Calculations on ThCu3 (Pmmn) with r2SCAN yield a unit cell volume of 139.4 Å³ and a number of atoms in the cell of 8.
With OFR2, we obtain for CrFe3 (Pm-3m) a unit cell volume of 43.04 Å³ and a number of atoms in the cell of 4.
With r2SCAN, we obtain for LaPd2Zn4 (P42/mnm) a unit cell volume (14 atoms) of 244.2 Å³.
With LDA, we obtain for Ba2AuP (Fm-3m) a unit cell volume (16 atoms) of 454.5 Å³.